PBE gives Fe$_4$CoPtNi$_2$ (P4mm) a cell volume of 97.65 Å³ and a number of atoms in the cell of 8.

PBEsol gives SnSi$_4$Ge$_2$C (Cm) a cell volume of 303.7 Å³ and a number of atoms in the cell of 16.

vdW-DF gives MoV2S6 (R-3) a cell volume (hexagonal axes) of 522.6 Å³ and a number of atoms in the cell of 27.

r2SCAN+U predicts that Ba$_2$LaMoO$_6$ (C2/m) has a cell volume (20 atoms) of 319.8 Å³.